DFT results

We ran r2SCAN on Zr$_4$ON$_3$F$_5$ (P2$_1$/c, #14) and found that its unit cell volume (52 atoms) is 595.4 Å³.
We ran PET-MAD-S 1.6 (machine-learned potential) on Tl$_3$GaAlSb$_5$ (Imm2, #44) and found that its conventional cell volume (20 atoms) is 679.2 Å³.
When Cd3HgS2Te2 (Pm) is calculated with HSE06, the unit cell volume is 242.1 Å³ and the number of atoms in the cell is 8.
We ran r2SCAN+rVV10 on Pb2BiTaO6 (Pmm2) and found that its volume of the unit cell is 165.4 Å³ and its number of atoms in the cell is 10.
When beryllium difluoride (I$\bar{4}$2d, #122) is calculated with r2SCAN, the unit-cell volume (Z = 4) is 150.0 Å³.
When Ni2CuMg3 (P-3m1) is calculated with LDA, the unit cell volume (6 atoms) is 81.31 Å³.
We ran r2SCAN on KRbMg$_2$P$_2$ (P4mm, #99) and found that its volume of the conventional unit cell is 155.3 Å³ and its number of atoms in the cell is 6.
When Ta4GeP (P4/mcc) is calculated with r2SCAN, the unit cell volume is 192.8 Å³, the number of formula units Z is 2 and the volume per atom is 16.07 Å³.
We ran r2SCAN on dimagnesium silicate (P$\bar{3}$m1, #164) and found that its unit cell volume is 145.9 Å³ and its number of atoms in the cell is 14.
When Ti$_4$CO$_2$ (C2/c, #15) is calculated with r2SCAN+rVV10, the cell volume V (Z = 4) is 304.6 Å³.
When HfZrSbP (P$\bar{6}$m2, #187) is calculated with r2SCAN, the volume of the conventional unit cell is 167.4 Å³ and the number of atoms in the cell is 8.
When Ra$_2$CaSi (P4/nmm, #129) is calculated with r2SCAN, the cell volume V (Z = 2) is 351.9 Å³.
We ran r2SCAN on Ba2MgSn6 (P-3m1) and found that its volume of the unit cell (9 atoms) is 274.1 Å³ and its volume per atom is 30.45 Å³.
When TaNbS8 (P422) is calculated with r2SCAN, the volume of the conventional unit cell (10 atoms) is 188.5 Å³.
When Fr2LuInI6 (Fm-3m) is calculated with SOGGA11, the volume of the unit cell is 2576 Å³ and the number of formula units Z is 4.
We ran r2SCAN on Hf$_5$B$_4$N (R$\bar{3}$m, #166) and found that its cell volume V (hexagonal axes, Z = 3) is 403.1 Å³.